Calculated properties

Q: What does r2SCAN meta-GGA give for Pb2CdRuO6 (space group P2_1/c)?
A: The Ru magnetic moment is 1.21 Bohr magnetons.